Computed values

At the DFT-PBEsol level, Mg1 S6 Sr5 (space group C2/m, No. 12) (+1.2% [010] uniaxial strain) shows an average volume per atom of 25.2 Å^3/atom.